MgFeCrO4 (Imma), ion: Cu, by: interstitial, directions: 1 | r2SCAN+U (on a learned potential's structures, which DFT didn't relax again where its forces were small, with any size correction from that potential's own relaxations) | interstitial Cu migration barrier along the lowest-energy path: 0.77 eV